At the DFT-HSE06 level, monoclinic Al3Cr4Mg4S16Zn (#10) shows a crystal density of 3.03 g/cm³ and an energy relative to competing phases of 76 meV/atom.

According to DFT-r2SCAN, orthorhombic DyN2OTa (#33) has a crystal density of 10.46 g/cm³ and an energy relative to competing phases of 20 meV/atom.

At the DFT-r2SCAN level, rock-salt BaO (Fm-3m) shows a crystal density of 5.98 g/cm³, an energy relative to competing phases of -511 meV/atom and an atomisation energy per atom of 5.20 eV per atom. In experiments on BaO (Fm-3m), the density is 5.992 g/cm³ and the cohesive energy is 983 kJ/mol (298 K, standard enthalpy of atomisation).

At the r²SCAN+rVV10 level, amorphous Ti38Zr33Nb29 oxide (remark: a learned potential made the glass) shows a mass per unit volume of 4.689 g/cm³, a Young's modulus of 116.708 GPa, an average cation CN of 5.995, an avg. bond length of 2.026 angstrom and a formation energy per atom (E_form) of -3.272 eV per atom.

At the DFT-r2SCAN level, tetragonal AlF3 (#136) shows a crystal density of 3.38 g/cm³, an energy relative to competing phases of 55 meV/atom and an atomisation energy per atom of 5.37 eV per atom. Measurements on AlF3 (R-3c) find a cohesive energy of 510 kcal/mol (298 K). Measurements on AlF3 (trigonal, R-3c) find a density of 3.1 g/cm³.

At the DFT-r2SCAN level, tetragonal FNiO3Sr2 (#107) shows a crystal density of 5.44 g/cm³, an energy relative to competing phases of 26 meV/atom, an atomisation energy per atom of 5.14 eV per atom and a total DOS at the Fermi energy of 0.20 per eV per atom.

According to a learned potential, Si0.56La0.27Al0.17O1.78 glass has a density (d) of 3.548 g/cm³, a total atom concentration of 68.843 atoms/nm³ and an average cation coordination of 4.844.

At the DFT-HSE06 level, monoclinic AlBiO3 (#8) shows a crystal density of 7.886 g/cm³, a ⟨dNN⟩ of 1.901 angstrom, a cell parameter a of 5.155 angstrom, a lattice constant b of 5.133 angstrom, a lattice parameter c of 4.523 angstrom and a lattice parameter β (conventional cell) of 92.33 degrees. When AlBiO3 (perovskite, R3c) is measured, the density is 8.201 g/cm³ (from unit-cell volume).

At the DFT-PBEsol level, triclinic Mg2Pb6SSe2Te5 (#1) shows a crystal density of 7.476 g/cm³, a ⟨dNN⟩ of 2.890 angstrom, a cell parameter a of 7.550 angstrom, a lattice constant b of 8.734 angstrom, a lattice parameter c of 8.744 angstrom and a mean separation ⟨d⟩ between sulfur and its 6 closest neighbors of 2.926 angstrom.

According to DFT-PBEsol, Ag2CrInO4 (C2/m) (remark: not the ground state) has a crystal density of 7.079 g/cm³, a ⟨dNN⟩ of 2.059 angstrom, a cell parameter a of 5.393 angstrom, a lattice constant b of 3.126 angstrom, a lattice parameter c of 12.43 angstrom and a lattice parameter β (conventional cell) of 90.20 degrees.

According to r²SCAN+rVV10, lanthanum silicon hafnium oxynitride glass (Si/(La+Si+Hf) = 0.3, Hf/(La+Si+Hf) = 0.09, N/(N+O) = 0.38) (remark: a learned potential made the glass) has a mass per unit volume of 5.838 g/cm³, a Young's modulus of 83.243 GPa, an average cation CN of 5.704, an avg. bond length of 2.314 angstrom and a formation energy per atom (E_form) of -2.746 eV per atom.

According to DFT-r2SCAN, trigonal MnP2V (#164) has a crystal density of 4.94 g/cm³, an energy relative to competing phases of 1 meV/atom, an atomisation energy per atom of 4.40 eV per atom and a total DOS at the Fermi energy of 0.36 per eV per atom.

At the DFT-r2SCAN level, trigonal Cu2DySi2 (#164) shows a crystal density of 6.50 g/cm³, an energy relative to competing phases of 365 meV/atom and a total DOS at the Fermi energy of 0.50 per eV per atom.

According to r²SCAN+U, beta-Fe2O5P has a crystal density of 4.11 g/cm³, an energy relative to competing phases of 4 meV/atom and a total DOS at the Fermi energy of 0.10 per eV per atom. Experimentally, Fe2O5P (α, Pnma) has a density of 4.039 g/cm³ (single crystal).

At the DFT-r2SCAN level, Zn3Te2Se (Cc) shows a crystal density of 5.53 g/cm³, an energy relative to competing phases of 14 meV/atom and an atomisation energy per atom of 2.56 eV per atom.

At the r²SCAN+rVV10 level, rhombohedral GaRhSr2 (#160) shows a crystal density of 4.46 g/cm³, an energy relative to competing phases of 17 meV/atom, an atomisation energy per atom of 3.68 eV per atom and a total DOS at the Fermi energy of 0.67 per eV per atom.